Calculated properties

When LaZnGa₃ [I4̄m2, #119] is calculated with r2SCAN meta-GGA, the density is 6.93 g/cm³, the energy above competing phases is -8 meV/atom, the cohesive energy is 3.37 eV/atom and the states at Fermi level is 0.21 per eV per atom.
We ran r²SCAN+rVV10 on TaVO3(OH) [P21] and found that its density is 7.14 g/cm³, its energy above competing phases is 73 meV/atom and its cohesive energy is 6.35 eV/atom.
When RbCrCl₃ [Pm3̄m, #221] is calculated with r2SCAN meta-GGA, the density is 3.29 g/cm³, the energy above competing phases is -9 meV/atom, the cohesive energy is 3.42 eV/atom and the states at Fermi level is 0.18 per eV per atom.
When MgMoAl₄ [F4̄3m, #216] is calculated with r2SCAN meta-GGA, the density is 3.99 g/cm³, the energy above competing phases is 159 meV/atom, the cohesive energy is 3.71 eV/atom and the states at Fermi level is 0.04 per eV per atom.
When VCrNiGa [F-43m] is calculated with r2SCAN meta-GGA, the density is 7.54 g/cm³, the cohesive energy is 4.06 eV/atom and the states at Fermi level is 0.32 per eV per atom.
We ran r2SCAN meta-GGA on KBe2F5 [C2] and found that its density is 2.44 g/cm³, its energy above competing phases is -2 meV/atom and its cohesive energy is 5.04 eV/atom.
We ran r2SCAN meta-GGA on potassium vanadium trioxide [Pbcm, #57] and found that its density is 2.93 g/cm³, its energy above competing phases is -19 meV/atom and its cohesive energy is 5.35 eV/atom. When it is measured, the density is 2.848 g/cm³ (orthorhombic, calculated from measured cell, X-ray density).
When (HBr)(HI)₂ [Cmc2₁, #36] is calculated with r²SCAN+rVV10, the density is 3.59 g/cm³ and the cohesive energy is 1.98 eV/atom.
We ran r²SCAN+rVV10 on Au2Tl2Br [I4/mmm] and found that its density is 11.05 g/cm³, its energy above competing phases is 99 meV/atom, its cohesive energy is 3.06 eV/atom and its states at Fermi level is 0.13 per eV per atom.
When Cs2MoO4 [Pnma] is calculated with r2SCAN meta-GGA, the density is 3.73 g/cm³ and the cohesive energy is 4.88 eV/atom. In the lab, it shows a density of 4.38 g/cm³ (orthorhombic, 298 K).
We ran r2SCAN meta-GGA on Ba₂B₇O₈N₃ [C2, #5] and found that its density is 3.41 g/cm³, its energy above competing phases is 21 meV/atom and its cohesive energy is 6.64 eV/atom.
When Cs₄UO₅ [I4, #79] is calculated with r2SCAN meta-GGA, the density is 5.79 g/cm³ and the cohesive energy is 4.60 eV/atom.